Computed values

P2TeSe6 (R3) by r²SCAN + spin-orbit coupling (remark: The undoped crystal's own electrons and holes change the coefficient by 10 μV/K or more up to 10¹⁸ per cm³ at 900 K, and the second set's often at heavier doping and lower temperature too. Those values hang on the gap, and on giving electrons and holes the same relaxation time. r2SCAN usually makes a gap too narrow. HSE06 gives these bands a gap of 1.58 eV) -> intrinsic charge-carrier density (n_i, 600 K) 1.6e+15 cm⁻³, intrinsic charge-carrier density (n_i, 900 K) 2.1e+17 cm⁻³